Simulation summary

- intermetallic RuRh4Al5 [P4/mmm]: DFT (r2SCAN) CIE 1976 lightness 74, color coordinate a* 2, yellowness (b*) 4, CIELAB chroma C* 4
- intermetallic Hf2NbCo2 [Immm]: DFT (r2SCAN) CIE 1976 lightness 83, color coordinate a* -2, yellowness (b*) 4, CIELAB chroma C* 5
- intermetallic V3WMo4 [P4/mmm]: DFT (r2SCAN) CIE 1976 lightness 81, color coordinate a* 0.00, yellowness (b*) 1, CIELAB chroma C* 2
- LaPd3Au9 [C2/m]: DFT (r2SCAN) CIE 1976 lightness 79, color coordinate a* -1, yellowness (b*) 4, CIELAB chroma C* 4
- La3MgCo [C2/m]: DFT (r2SCAN) CIE 1976 lightness 82, color coordinate a* 0.00, yellowness (b*) 0.00, CIELAB chroma C* 0.00
- intermetallic LaPt3In3 [P6_3/m]: DFT (r2SCAN) CIE 1976 lightness 77, color coordinate a* 0.00, yellowness (b*) 8, CIELAB chroma C* 8
- intermetallic Mg3Rh2PtIn3 [P-62m]: DFT (r2SCAN) CIE 1976 lightness 75, color coordinate a* 2, yellowness (b*) 5, CIELAB chroma C* 5
- La2Pd2Cu15 [R-3m]: DFT (r2SCAN) CIE 1976 lightness 80, color coordinate a* 1, yellowness (b*) -2, CIELAB chroma C* 3
- niobium chromium boride NbCrB4 [Immm]: DFT (r2SCAN) CIE 1976 lightness 79, color coordinate a* 2, yellowness (b*) 6, CIELAB chroma C* 6
- tantalum tungsten ruthenium boride Ta2WRu5B2 [P4/mbm]: DFT (r2SCAN) CIE 1976 lightness 79, color coordinate a* 0.00, yellowness (b*) -3, CIELAB chroma C* 3
- Ag2BiSbTe4 [P2/m]: r2SCAN+rVV10 CIE 1976 lightness 89, color coordinate a* -1, yellowness (b*) -2, CIELAB chroma C* 2
- SrNi2Cu3 [Cmcm]: DFT (r2SCAN) CIE 1976 lightness 79, color coordinate a* 0.00, yellowness (b*) 1, CIELAB chroma C* 1
- SrPd2GaSn [P4/nmm]: DFT (r2SCAN) CIE 1976 lightness 85, color coordinate a* -2, yellowness (b*) 15, CIELAB chroma C* 15
- intermetallic Sr2CaPd2 [P4/mbm]: DFT (r2SCAN) CIE 1976 lightness 78, color coordinate a* -5, yellowness (b*) 7, CIELAB chroma C* 9
- zirconium rhodium silicide Zr3Rh2Si3 [Cmcm]: DFT (r2SCAN) CIE 1976 lightness 74, color coordinate a* 1, yellowness (b*) 0.00, CIELAB chroma C* 1
- Ca2Zn3InGa4 [P-4m2]: DFT (r2SCAN) CIE 1976 lightness 79, color coordinate a* 2, yellowness (b*) -2, CIELAB chroma C* 3
- Ta3C [R-3m]: DFT (r2SCAN) CIE 1976 lightness 75, color coordinate a* 2, yellowness (b*) -1, CIELAB chroma C* 2
- manganese chromium germanide Mn2CrGe [F-43m]: DFT (r2SCAN) CIE 1976 lightness 70, color coordinate a* -1, yellowness (b*) 2, CIELAB chroma C* 2
- BaIrAgGe [P4/nmm]: DFT (r2SCAN) CIE 1976 lightness 72, color coordinate a* 3, yellowness (b*) 10, CIELAB chroma C* 11
- lanthanum gold aluminum germanide La2Au4Al3Ge [P-4m2]: DFT (r2SCAN) CIE 1976 lightness 80, color coordinate a* -3, yellowness (b*) 6, CIELAB chroma C* 6
- intermetallic Ca3Pd4Bi2 [C2/m]: DFT (r2SCAN) CIE 1976 lightness 76, color coordinate a* 1, yellowness (b*) 10, CIELAB chroma C* 10
- strontium palladium phosphide Sr2Pd5P2 [P4/mmm]: DFT (r2SCAN) CIE 1976 lightness 78, color coordinate a* 1, yellowness (b*) 3, CIELAB chroma C* 4
- fcc Y [Fm-3m]: DFT (r2SCAN) CIE 1976 lightness 80, color coordinate a* -2, yellowness (b*) 2, CIELAB chroma C* 3
- intermetallic MoPd2Zn [P4/mmm]: DFT (r2SCAN) CIE 1976 lightness 81, color coordinate a* 2, yellowness (b*) 0.00, CIELAB chroma C* 2
- intermetallic YPd2Bi [Pmmn]: DFT (r2SCAN) CIE 1976 lightness 76, color coordinate a* 4, yellowness (b*) 10, CIELAB chroma C* 11
- Sc8CP3Te3 [R-3m]: DFT (r2SCAN) CIE 1976 lightness 61, color coordinate a* 0.00, yellowness (b*) -7, CIELAB chroma C* 7